{"compound": "MoAl3", "space_group": "I4/mmm, no. 139", "method": "optB88-vdW", "unit cell volume [Å³]": 123.5, "number of atoms in the cell": 8}
{"compound": "Li3U2Sb3", "space_group": "P63/mcm, no. 193", "method": "PBE", "unit cell volume (Z = 2) [Å³]": 392.8}